First-principles data

Nb2WMo4 [R3m] by SevenNet-l3i5 (machine-learned potential) → minimum optical phonon frequency ω$_{min}$ at the Γ point (imaginary modes negative) 106.4 cm-1
Al$_3$BAs$_3$Sb [Amm2], uniaxial strain ε = -3% along [001] by GLLB-SC → calculated minimum vertical band gap 1.281 eV
diamond cubic silicon [Fd$\bar{3}$m], Fe interstitial (Fe$_\text{i}$) by r2SCAN with HSE06 band edges → emission FWHM at 300 K for electron capture in charge state +1 0.18 eV
P63mc CdS(0001)A on R-3c Cr2O3(0001) by r2SCAN+rVV10 → interfacial work of separation 0.80 J/m², shortest film–substrate distance 2.34 Å, interface dipole potential 0.77 eV